First-principles data

NbPd2Ta in #47 was studied in DFT-r2SCAN, where its field gradient Vzz (Ta) equals -1.19 ×10²¹ V/m², its field gradient's asymmetry (Ta) equals 0.21, its quadrupole coupling size (Ta) equals 91.5 MHz, its highest NQR line (Ta) equals 19.5 MHz, its field gradient Vzz (Nb) equals 0.79 ×10²¹ V/m² and its field gradient's asymmetry (Nb) equals 0.70.

Within DFT-r2SCAN, GaMg6Sn2 in #71 is found to have a wavelength (dip in reflectance) of 390 nm and a reflectance (dip in reflectance) of 66 %.